Dy3CrO6 (R-3) by r²SCAN+U -> volume of the conventional unit cell (hexagonal axes, Z = 6) 804.0 Å³
monoclinic Ba13Ni2In4 (#5) by r2SCAN -> volume of the conventional unit cell (Z = 2) 1883 Å³
orthorhombic La3InTe6 (#58) by r2SCAN -> unit-cell volume 1348 Å³, number of formula units Z 4
monoclinic AgVF6 (#12) by r2SCAN -> unit cell volume (16 atoms) 230.4 Å³